crystal & space group & system & theory & remark & result & observed \\
\hline
Ag4TiS5 & I4 & - & r2SCAN & - & convex hull distance ΔE_hull 75 meV/atom; atomization energy per atom 3.55 eV per atom; crystal density 5.34 g cm⁻³ & - \\
Ta2PdSe2S4 & C2/m & holes & HSE06+SOC & - & thermopower at 600 K for a doping level of 1e+18 cm⁻³ -12 μV/K; thermopower at 600 K for a doping level of 1e+19 cm⁻³ -11 μV/K & - \\
La2NiPdZn4 & Amm2, No. 38 & - & r2SCAN & - & G-modulus 25.9 GPa; modulus of elasticity in tension 69.9 GPa; ν 0.35; crystal density 7.59 g cm⁻³; bulk modulus 73.3 GPa; universal elastic anisotropy index 2.5 & - \\
Zr2Ir2Ge & C2/c & - & r2SCAN & - & electronic DOS at the Fermi energy 0.44 per eV per atom & - \\
AgCu2VSe4 & P-42m & - & r2SCAN & - & m*_DOS (electrons) 3.3 mₑ; effective conduction band density of states (300 K) 1.5e+20 cm⁻³; energy difference between the first and second conduction bands 0.09 eV; effective hole mass 0.76 mₑ; m_dh* 1.5 mₑ; 300 K effective density of valence-band states N_V 4.7e+19 cm⁻³ & - \\
NbPd8Zn2 & C2/m, No. 12 & - & r2SCAN & - & average QTAIM atomic volume of Nb 12.6 Å³; average QTAIM atomic volume of Pd 15.9 Å³; average QTAIM atomic volume of Zn 11.4 Å³ & - \\
Gd(TeO3)Br & Pnma, No. 62 & - & r2SCAN & - & maximum sphere-projected spin moment 6.84 Bohr magnetons; energy of the lowest competing magnetic order relative to the lowest altermagnetic order -0.1 meV per magnetic atom & - \\
rhombohedral barium metatitanate & - & - & HSE06 & - & calculated E_g (direct) 4.33 eV; calculated E_g^SOC 3.95 eV & BaTiO3 (tetragonal, P4mm): smallest direct gap = 3.13 eV (single crystal, 298 K, from k^2 extrapolation, optical absorption edge), band gap = 3.2 eV \\
ScCu2Zn & Fm-3m, No. 225 & - & PBEsol & - & bulk elastic modulus 113 GPa & - \\
BaAgTeF & P4/nmm, No. 129 & vacancy on the fluorine sublattice & r2SCAN+rVV10 with HSE06 band edges & - & PL band width W(300 K) for hole capture by the 0 state 0.34 eV & - \\
NiSiO3 & C2/c & (110) surface, ending in O over Ni and O, from the bulk band edges & r2SCAN+U & - & surface ionization potential (IP) 7.63 eV & - \\
YbAuSb & P6_3mc, No. 186 & p-type transport & r2SCAN+SOC & The undoped crystal's own electrons and holes change the coefficient by 10 μV/K or more up to 10²¹ per cm³ at 300 K, up to 10²¹ at 600 K and up to 10²¹ at 900 K, and the second set's often at heavier doping and lower temperature too. Those values, of which some even have their sign reversed, hang on the overlap, and on giving electrons and holes the same relaxation time. r2SCAN can close a real gap & thermopower at 900 K for a doping level of 1e+18 cm⁻³ -107 μV/K; thermopower at 900 K for a doping level of 1e+19 cm⁻³ -107 μV/K; thermopower at 900 K for a doping level of 1e+20 cm⁻³ -108 μV/K; thermopower at 900 K for a doping level of 1e+21 cm⁻³ -115 μV/K & - \\
CdGe2O5 & P-1 & at 300 K & r2SCAN & - & κ_lat (a axis) 3.8 W m-1 K-1; lattice thermal conductivity κ_l in the b direction 3.5 W m-1 K-1; lattice part of the thermal conductivity along c 3.9 W m-1 K-1 & - \\
(100)-oriented LaNiSb surface & F-43m, No. 216 & outermost layer LaSb, subsurface Ni, from the bulk band edges & r2SCAN & - & surface ionization potential (IP) 3.30 eV & - \\
NiAu2AlO6 & C2/c, No. 15 & - & HSE06 & - & largest absolute integrated magnetization in any Ni atomic sphere 0.90 Bohr magnetons & - \\
Sc4As3S & Cmmm, No. 65 & (001) plane strained biaxially by +2%, remaining dimensions unchanged & HSE06 & - & calculated band gap E_g 0.00 eV & - \\